First-principles data

compound & symmetry & theory & result \\
\hline
InZnRu$_6$V$_4$ & #139 & SG4 & cell volume (24 atoms) 329.1 Å³ \\
As$_3$Se$_2$ & #12 & rev-vdW-DF2 & cell volume (Z = 4) 548.4 Å³ \\
AlGaCu$_2$Se$_4$ & #39 & PBEsol & cell volume 693.6 Å³; number of formula units Z 4; volume per atom 21.67 Å³ \\
GaReSi & #129 & HSE06 & cell volume (Z = 2) 81.06 Å³ \\
HfC & P63mc & PET-MAD-S 1.6 (machine-learned potential) & cell volume 118.6 Å³; number of formula units Z 4; volume per atom 14.82 Å³ \\
In2GaAlP2As2 & Cm & PBE & cell volume 798.8 Å³; number of formula units Z 4 \\
Li$_3$As & #221 & PBEsol & cell volume 60.86 Å³; number of atoms in the cell 4 \\
Fe$_2$SrAs$_2$ & #139 & optB88-vdW & cell volume 187.5 Å³; number of atoms in the cell 10 \\
TiPt2Se3Te3 & P3m1 & rVV10 & cell volume (Z = 1) 222.4 Å³; volume per atom 24.71 Å³ \\
K3Cu3SeS2 & Cmcm & r²SCAN+rVV10 & cell volume (36 atoms) 788.8 Å³ \\
Sr2Au2BiSb & P-6m2 & r²SCAN+rVV10 & cell volume 171.1 Å³; number of atoms in the cell 6 \\
Ag$_3$InO$_2$ & #64 & PBEsol & cell volume (Z = 4) 444.1 Å³; volume per atom 18.50 Å³ \\